Calculated properties

At the r2SCAN + spin-orbit coupling level, InGeSe [R-3m] (remark: The undoped crystal's own electrons and holes change the coefficient by 10 μV/K or more up to 10¹⁸ per cm³ at 600 K and up to 10¹⁹ at 900 K, and the second set's often at heavier doping and lower temperature too. Those values hang on the gap, and on giving electrons and holes the same relaxation time. r2SCAN usually makes a gap too narrow. HSE06 gives these bands a gap of 0.71 eV) shows a Seebeck coefficient S of the undoped material at 300 K of -311 μV/K, a Seebeck coefficient S of the undoped material at 600 K of -169 μV/K and a Seebeck coefficient S of the undoped material at 900 K of -119 μV/K.